Computed values

NaCl-type ThN
functional: DFT (r2SCAN)
conventional cell volume: 138.1 Å³
number of formula units Z: 4

monoclinic Cs2Ge2SiO7 (space group C2, No. 5)
functional: r2SCAN+rVV10
conventional cell volume: 468.2 Å³
number of formula units Z: 2

Ag2Pb2BrCl5 (space group Cm)
functional: DFT (PBEsol)
conventional cell volume: 641.9 Å³
number of formula units Z: 2

tetragonal Si39C41 (space group P-4, No. 81)
functional: hybrid DFT (HSE06)
conventional cell volume (80 atoms): 812.8 Å³

tetragonal AuBGeO4 (space group I-4, No. 82)
functional: hybrid DFT (HSE06)
conventional cell volume: 169.9 Å³
number of atoms in the cell: 14

K3Sc2HfTe6 (space group C2/m)
functional: r2SCAN+rVV10
conventional cell volume (24 atoms): 754.1 Å³

tetragonal LaCeO2Te (space group I4mm, No. 107)
functional: MACE-MPA-0 (machine-learned potential)
conventional cell volume: 217.2 Å³
number of formula units Z: 2

tetragonal CrNi4 (space group I4/m, No. 87)
functional: SevenNet-l3i5 (machine-learned potential)
conventional cell volume: 109.2 Å³
number of atoms in the cell: 10

HfTi2Ga (space group Pmmm)
functional: rev-vdW-DF2
conventional cell volume: 69.91 Å³
number of atoms in the cell: 4

tetragonal FeMn4 (space group I4/m, No. 87)
functional: optB88-vdW
remark: not the ground state; doubtful
conventional cell volume (10 atoms): 105.6 Å³

triclinic LiLu(NO3)3Cl (space group P1, No. 1)
functional: hybrid DFT (HSE06)
conventional cell volume (15 atoms): 247.0 Å³

monoclinic K2Cu5(OH)4Cl8·2H2O (space group Pc, No. 7)
functional: DFT (r2SCAN)
conventional cell volume (Z = 2): 891.5 Å³